* La₃Os₂O₁₀ [C2/m]: DFT (r2SCAN) vib. entropy (50 K) 28 J/(mol K), vib. entropy (100 K) 93 J/(mol K), vib. entropy (200 K) 219 J/(mol K), vib. entropy (298 K) 326 J/(mol K), vib. entropy (600 K) 554 J/(mol K), vib. entropy (1000 K) 736 J/(mol K)
* SrRu₂Ge₂(101) surface [I4/mmm], film thickness 11.9 Å: PBEsol+DMFT electronic specific heat coefficient 7.950 mJ/(mol K²)
* Hf₄CoRu₃ [Pmmm]: DFT (r2SCAN) formation energy relative to the convex hull 22 meV per atom, E_coh per atom 6.86 eV/atom, total DOS at the Fermi energy 0.36 per eV per atom, bare electronic specific heat coefficient γ 6.80 mJ/(mol K²), crystal density 13.41 g/cm3, DFT+SOC formation energy -0.739 eV/atom
* BiAlCl₆ [P2₁/c]: r²SCAN+rVV10 constant-volume heat capacity at 50 K 78.4 J/(mol K), constant-volume heat capacity at 100 K 127.2 J/(mol K), constant-volume heat capacity at 200 K 167.2 J/(mol K), constant-volume heat capacity at 298 K 182.4 J/(mol K), constant-volume heat capacity at 600 K 194.4 J/(mol K), constant-volume heat capacity at 1000 K 197.6 J/(mol K)
* Ni₂PdSe₂ [I4/mmm]: DFT (r2SCAN) formation energy relative to the convex hull 19 meV per atom, E_coh per atom 3.98 eV/atom, total DOS at the Fermi energy 0.57 per eV per atom, bare electronic specific heat coefficient γ 6.75 mJ/(mol K²), crystal density 8.10 g/cm3
* CuAuSb₄ [P2₁/c]: DFT (r2SCAN) formation energy relative to the convex hull 45 meV per atom, E_coh per atom 2.90 eV/atom, total DOS at the Fermi energy 0.39 per eV per atom, bare electronic specific heat coefficient γ 5.52 mJ/(mol K²), crystal density 8.68 g/cm3, DFT+SOC formation energy 0.009 eV/atom
* VNi2Zn [Cmmm]: PBEsol+DMFT electronic specific heat coefficient 8.920 mJ/(mol K²)
* Sr₂SnN [Cmcm]: r²SCAN+rVV10 formation energy relative to the convex hull 78 meV per atom, E_coh per atom 3.78 eV/atom, total DOS at the Fermi energy 0.24 per eV per atom, bare electronic specific heat coefficient γ 2.24 mJ/(mol K²), crystal density 5.07 g/cm3, DFT+SOC formation energy -0.744 eV/atom
* Co₂NiPd [P4/nmm]: PBEsol+DMFT electronic specific heat coefficient 93.36 mJ/(mol K²)
* Ba₂Pd₆PtSb [C2/m]: DFT (r2SCAN) formation energy relative to the convex hull 51 meV per atom, E_coh per atom 4.26 eV/atom, total DOS at the Fermi energy 0.40 per eV per atom, bare electronic specific heat coefficient γ 9.4 mJ/(mol K²), crystal density 8.95 g/cm3, DFT+SOC formation energy -0.557 eV/atom
* Sr₂Ni₂As₂N [C2/m]: PBEsol+DMFT electronic specific heat coefficient 11.151 mJ/(mol K²)
* Ca₃Mn₂CoRu₃As₆ [F222], lattice parameters set to Ca₃Mn₂CoRu₃P₆ values: PBEsol+DMFT electronic specific heat coefficient 33.30 mJ/(mol K²)